Computed values

| Crystal | Symmetry | Case | Method | Remark | Result |
|---|---|---|---|---|---|
| Li3NbO4 | I4/mmm | at a pressure of 4.5 GPa | DFT (PBEsol) | - | computed band gap 1.17 eV |
| K2HfF6 | C2/c | (021) surface | the study of adsorption in HSE06+D4 (starting from r2SCAN+rVV10's structures) | - | adsorption energy of H by HSE06+D4 2.65 eV |
| ZnH4C4O4 | C2 | - | hybrid DFT (HSE06) | - | electronic permittivity 2.38; refractive index 1.54; birefringence 0.127; reflectance below the gap 0.045; electronic polarisability 10.3 Å³ per formula unit |
| MgZnHgO3 | P2/m | - | rev-vdW-DF2 | - | computed smallest direct gap 0.942 eV |
| C13H13ClFNO6 | P21 | - | r2SCAN + spin-orbit coupling | - | valence spin splitting 0.00 meV; conduction spin splitting 0.00 meV |
| YSbS3 | P21/m | Zr_Y, growth conditions giving the lowest defect formation energy | r2SCAN+rVV10 with HSE06 band edges | - | formation energy with Fermi level at valence band top (charge +1) -0.10 eV; formation energy with Fermi level at valence band top (charge 0) 1.26 eV; formation energy with Fermi level at valence band top (charge -1) 2.71 eV |
| Zn6Ge5SiAs12 | C2 | - | DFT (r2SCAN) | - | computed band gap 0.76 eV |
| VFe2Ni2 | C2/m | - | MACE-MPA-0 (machine-learned potential) | not the ground state | bulk modulus 167 GPa |